VASP (r2SCAN) predicts that GaP doped with Zn to 1×10¹³ cm⁻³ at a strain of +0.6% has a dopant binding energy EB of 52.6 meV, a r_rms of 2.16 nm and a temperature at which carriers freeze out of 58.6 K.